According to r²SCAN, Sr2BiAlO5 (Pc) has a density of 5.56 g/cm^3 and an E_coh of 5.30 eV atom⁻¹.
According to r²SCAN+rVV10, ordered Hg0.5Cd0.5Te (I-42d) has a density of 6.80 g/cm^3, an energy relative to competing phases of 5 meV/atom and an E_coh of 2.09 eV atom⁻¹.
According to r²SCAN+rVV10, amorphous Se-As (8 at.% As, balance Se) (remark: a learned potential made the glass) has a density of 4.208 g/cm^3, a Young modulus of 11.458 GPa, a mean coordination number (MCN) of 2.080, a mean nearest-neighbour bond distance of 2.371 Å and a formation energy relative to the pure elements of 0.068 eV atom⁻¹.
According to r²SCAN+rVV10, ordered ZnTe0.8Se0.2 (I-4) has a density of 5.66 g/cm^3, an energy relative to competing phases of 9 meV/atom and an E_coh of 2.70 eV atom⁻¹.
At the r²SCAN+rVV10 level, PtTe5 (C2/m) (remark: elastically unstable) shows a density of 8.01 g/cm^3.
At the r²SCAN+rVV10 level, amorphous Se-Te-P (40 at.% Te and 9 at.% P, balance Se) (remark: a learned potential made the glass) shows a density of 4.85 g/cm^3.
At the r²SCAN level, Al7B18 (P6/mmm) shows a density of 2.87 g/cm^3, an energy relative to competing phases of 52 meV/atom, an E_coh of 5.47 eV atom⁻¹ and an electronic density of states at the Fermi level N(E_F) of 0.15 per eV per atom.
According to r²SCAN, ordered Zr2Sn0.25Ge0.75 (I4mm) has a density of 7.065 g/cm^3, an average distance from each atom to its closest neighbor of 2.831 Å, an a-axis lattice constant of 5.662 Å, a unit-cell parameter c of 15.64 Å, an average distance d_avg from Ge to the 9 nearest atoms of 2.905 Å and an average distance d_avg from Sn to the 9 nearest atoms of 2.947 Å.
According to r²SCAN+rVV10, KCuTe (P63/mmc) has a density of 4.55 g/cm^3, an energy relative to competing phases of -2 meV/atom and an E_coh of 3.20 eV atom⁻¹.
According to r²SCAN, NbMo7 (P4/mmm) has a density of 9.98 g/cm^3, an energy relative to competing phases of -1 meV/atom, an E_coh of 5.76 eV atom⁻¹ and an electronic density of states at the Fermi level N(E_F) of 0.44 per eV per atom.
According to r²SCAN+rVV10, amorphous Si62Ca38 oxynitride with 43% N (remark: a learned potential made the glass) has a density of 2.903 g/cm^3, a Young modulus of 111.891 GPa, a mean cation coordination number of 4.802, a mean nearest-neighbour bond distance of 2.054 Å and a formation energy relative to the pure elements of -2.317 eV atom⁻¹.
According to r²SCAN, Mg3FeInN4 (Pc) has a density of 4.29 g/cm^3, an energy relative to competing phases of 17 meV/atom and an E_coh of 4.04 eV atom⁻¹.
According to r²SCAN, Dy5Mg2 (I4/mmm) has a density of 6.98 g/cm^3 and an electronic density of states at the Fermi level N(E_F) of 1.03 per eV per atom.
At the r²SCAN level, BaZr4Tc3As (P4/nmm) shows a density of 6.72 g/cm^3, an energy relative to competing phases of 36 meV/atom, an E_coh of 5.76 eV atom⁻¹ and an electronic density of states at the Fermi level N(E_F) of 0.51 per eV per atom.
At the r²SCAN+rVV10 level, RhZrSbSe5 (C2/m) shows a density of 6.15 g/cm^3, an energy relative to competing phases of 70 meV/atom and an E_coh of 4.33 eV atom⁻¹.
According to r²SCAN, AgNbO3 (Cmcm) has a density of 6.82 g/cm^3, an energy relative to competing phases of 25 meV/atom and an E_coh of 5.63 eV atom⁻¹. Experimentally, AgNbO3 (perovskite type) has a density of 6.782 g/cm³ (X-ray cell volume).
According to r²SCAN, Zn3Al2Te6 (R3) has a density of 5.04 g/cm^3, an energy relative to competing phases of 17 meV/atom and an E_coh of 2.84 eV atom⁻¹.
According to r²SCAN+rVV10, amorphous Ge-Te-Sb (36 at.% Te and 28 at.% Sb, balance Ge) (remark: a learned potential made the glass) has a density of 5.690 g/cm^3, a Young modulus of 31.537 GPa, a mean coordination number (MCN) of 3.097, a mean nearest-neighbour bond distance of 2.722 Å and a formation energy relative to the pure elements of 0.088 eV atom⁻¹.
According to optB86b-vdW, MgGaAl4 (Cmcm) has a density of 3.19 g/cm^3, an energy relative to competing phases of 77 meV/atom and an electronic density of states at the Fermi level N(E_F) of 0.38 per eV per atom.
At the r²SCAN level, Ag2ZnPbTe4 (I-4) shows a density of 6.280 g/cm^3, an average distance from each atom to its closest neighbor of 2.716 Å, an a-axis lattice constant of 6.452 Å, a unit-cell parameter c of 12.69 Å and an average nearest-neighbor distance at the 4-coordinate Pb site of 2.908 Å.
According to r²SCAN, Na2MgNb4O8 (P2/m) has a density of 5.74 g/cm^3 and an E_coh of 6.08 eV atom⁻¹.
According to r²SCAN+rVV10, amorphous silicon aluminum potassium zirconium oxide (Al/(Si+Al+K+Zr) = 0.2, K/(Si+Al+K+Zr) = 0.13, Zr/(Si+Al+K+Zr) = 0.05) (remark: a learned potential made the glass) has a density of 2.421 g/cm^3, a Young modulus of 61.411 GPa, a mean cation coordination number of 4.565, a mean nearest-neighbour bond distance of 1.979 Å and a formation energy relative to the pure elements of -3.011 eV atom⁻¹.
At the r²SCAN+rVV10 level, amorphous hafnium zirconium aluminum oxide (Zr/(Hf+Zr+Al) = 0.28, Al/(Hf+Zr+Al) = 0.24) (remark: a learned potential made the glass) shows a density of 7.085 g/cm^3, a Young modulus of 145.166 GPa, a mean cation coordination number of 6.062, a mean nearest-neighbour bond distance of 2.061 Å and a formation energy relative to the pure elements of -3.596 eV atom⁻¹.
According to r²SCAN+rVV10, Sr2CaF6 (P3_112) has a density of 4.04 g/cm^3, an energy relative to competing phases of 12 meV/atom and an E_coh of 5.54 eV atom⁻¹.
At the r²SCAN+U level, Na2BaMn(PO4)2 (P-3m1) shows a density of 3.97 g/cm^3.
According to r²SCAN, Sr2TiWO6 (Fm-3m) has a density of 6.79 g/cm^3, an energy relative to competing phases of 53 meV/atom, an E_coh of 6.37 eV atom⁻¹ and an electronic density of states at the Fermi level N(E_F) of 0.26 per eV per atom.
At the r²SCAN level, InAg2SnBi (C2/m) shows a density of 8.630 g/cm^3, an average distance from each atom to its closest neighbor of 2.859 Å, an a-axis lattice constant of 13.68 Å, a b of 4.714 Å, a unit-cell parameter c of 10.30 Å and a β (conventional cell) of 130.3 °.
According to r²SCAN+rVV10, amorphous aluminum hafnium lanthanum oxide (Hf/(Al+Hf+La) = 0.36, La/(Al+Hf+La) = 0.17) (remark: a learned potential made the glass) has a density of 6.20 g/cm^3.
According to r²SCAN+U, a substitutionally disordered alloy of Mg0.5Mn0.5V2O4 (I4_1/a) has a density of 4.47 g/cm^3 and a unit-cell volume increase over the Vegard value of 0.1 %.
According to r²SCAN+rVV10, amorphous As32Se68 (remark: a learned potential made the glass) has a density of 4.35 g/cm^3.
According to r²SCAN+rVV10, amorphous silicon calcium oxide (Si0.92Ca0.08O1.92) (remark: a learned potential made the glass) has a density of 2.381 g/cm^3, a Young modulus of 75.2 GPa, a mean cation coordination number of 4.13, a mean nearest-neighbour bond distance of 1.705 Å and a formation energy relative to the pure elements of -3.00 eV atom⁻¹.
At the HSE06+D3 level, In2Te (P-3m1) shows a density of 6.91 g/cm^3 and an energy relative to competing phases of 45 meV/atom. As measured, In2Te (phase not stated) has a density of 6.47 g/cm³.